DFT results

## CuScO₂(101̄0) grown on Si(111), fit 2
r2SCAN+rVV10 with HSE06 band edges results
valence band offset (CuScO₂ relative to Si): -1.39 eV
conduction band offset (CuScO₂ relative to Si): 1.15 eV

## Mo₂Nb₂Zr in Cmcm
DFT (r2SCAN) results
remark: metallic, and in good metals electrons carry most of the heat
Pugh ratio (K/G): 4.24
longitudinal speed of sound: 5.09 km s⁻¹
speed of sound (transverse waves): 2.16 km s⁻¹
average elastic wave velocity vm: 2.44 km s⁻¹
θD: 278 K
minimum lattice thermal conductivity κ_min: 0.77 W/(m·K)

## BaCaPd2In2 in P-3m1
DFT (r2SCAN) results
formation enthalpy: -0.68 eV/atom

## PoZr in P6₃/mmc
DFT (r2SCAN) results
remark: metallic, and in good metals electrons carry most of the heat
Pugh ratio (K/G): 1.70
longitudinal speed of sound: 4.01 km s⁻¹
speed of sound (transverse waves): 2.31 km s⁻¹
average elastic wave velocity vm: 2.56 km s⁻¹
θD: 257 K
minimum lattice thermal conductivity κ_min: 0.54 W/(m·K)

## ScMg2Rh in I4/mmm
DFT (r2SCAN) results
real part of the relative permittivity at 633 nm: -7.7
optical dielectric constant (imaginary part, 633 nm): 13

## Al₂LaZn₂ in I4/mmm
DFT (r2SCAN) results
DOS at the Fermi level: 0.30 per eV per atom

## BeCuO₂ in P4̄m2
hybrid DFT (HSE06) results
HSE06 mean altermagnetic band splitting: 0.391 eV

## F₆PtZn in R3̄, interstitial fluorine
r2SCAN with HSE06 band edges results
remark: further charges may be stable
transition level ε(0/−) measured from the VBM: 2.46 eV
transition level ε(0/−) measured down from the CBM: 1.90 eV

## CuGaHf in F4̄3m
DFT (r2SCAN) results
formation enthalpy: -0.37 eV/atom

## Au₂GaMg₈ in Immm
DFT (r2SCAN) results
electron occupation of the 5d subshell per gold atom: 9.8
gold 5d band centre (filled states only, Fermi level at zero): -5.27 eV
electron occupation of the 4s subshell per gallium atom: 1.7
gallium 4s band centre (filled states only, Fermi level at zero): -6.30 eV
electron occupation of the 4p subshell per gallium atom: 3.9
gallium 4p band centre (filled states only, Fermi level at zero): -2.45 eV

## TaO₂(100)/Lu₂O₃(110) junction
r2SCAN+rVV10 results
remark: this method failed a lab check: work of separation
work of separation: 2.16 J m⁻²

## Cl₃Na in R3̄m, +1% strain applied along the [11̄00] axis
DFT (PBEsol) results
calculated band gap: 2.20 eV

## Er2FeSi2 in C2/m
DFT (r2SCAN) results
bulk modulus: 100 GPa

## Bi₂CoHf₆ in P6̄2m
DFT (r2SCAN) results
superconducting gap parameter Δ: 0.17 meV
relative spread of SC gap values: 62 %
London penetration depth λL: 75 nm
coherence length ξ: 310 nm
renormalized Sommerfeld coefficient γ0(1 + λep): 18 mJ/(K² mol of formula units)
Fermi-level density of states g(EF) summed over spin: 0.54 per eV per atom

## AlCoRuSi in Pmmm
DFT (r2SCAN) results
DOS at the Fermi level: 0.22 per eV per atom

## Cu₂GeHf in Cmcm
DFT (r2SCAN) results
Hf quadrupolar coupling magnitude: 429 MHz
highest Hf NQR frequency: 87.3 MHz
principal EFG component Vzz at the Ge site: 9.41 ×10²¹ V/m²
quadrupole asymmetry parameter for germanium: 0.49
Ge quadrupolar coupling magnitude: 44.6 MHz
highest Ge NQR frequency: 7.29 MHz